We ran r2SCAN meta-GGA on Ba$_{2}$CaMn$_{2}$Bi$_{2}$O$_{2}$ (space group #139) and found that its cell volume V is 435.8 Å³ and its number of formula units Z is 2.

We ran PET-OMat-S (machine-learned potential) on HfTiV2N4 (space group Pmm2) and found that its cell volume V is 79.00 Å³ and its number of formula units Z is 1.